Computed values

| Crystal | Space group | Functional | Reflectance (λ = 450 nm) [%] | Reflectance (λ = 550 nm) [%] | Reflectance (λ = 633 nm) [%] | Reflectance (λ = 650 nm) [%] |
|---|---|---|---|---|---|---|
| Ir1 Pd2 Rh5 | #139 | r²SCAN | 76 | 80 | 82 | 82 |